harmonic phonons in HSE06 (as a correction to r2SCAN's) run on LiSbO3 (Pnna) finished: rms vibrational amplitude of oxygen along a single axis at 298 K with the HSE06 hybrid functional = 0.078 angstrom, O-projected mean phonon frequency ⟨ω⟩ from HSE06 = 479 cm⁻¹